DFT results

monoclinic CsNaLi₃Cl₅ (#6) | r²SCAN | dh: 25.9 pC/N | max. piezoelectric shear coefficient d_shear: 85.7 pC/N | largest squared coupling factor of the thickness-shear mode: 33.6 %
tetragonal dilithium tetrachlorozincate (#121) | r²SCAN | dh: 0.0 pC/N | max. piezoelectric shear coefficient d_shear: 22.5 pC/N | largest squared coupling factor of the thickness-shear mode: 6.8 %
ferroelectric orthorhombic zirconium oxide | r²SCAN | dh: 8.6 pC/N | lowest eigenvalue of the piezoelectric strain tensor d_3jk (field along polar axis 3): 1.9 pC/N | max. piezoelectric shear coefficient d_shear: 8.7 pC/N | largest squared coupling factor of the thickness-shear mode: 2.5 %